First-principles data

At the r2SCAN+SOC level, Sn replacing Ti in L12 titanium trialuminide (1 in 8) shows a substitution energy of 3.6 eV.